Simulation summary

Q: What does r2SCAN meta-GGA give for monoclinic BNOSr (P2₁/c) (at 600 kelvin)?
A: The a-axis phonon thermal conductivity κ_ph is 1.3 W/m·K, the lattice thermal conductivity κ_l in the b direction is 1.7 W/m·K and the c-axis lattice thermal conductivity is 1.1 W/m·K.

Q: What does r2SCAN meta-GGA give for tetragonal B₂BeS₄ (I4̄)?
A: The ε_s is 7.6.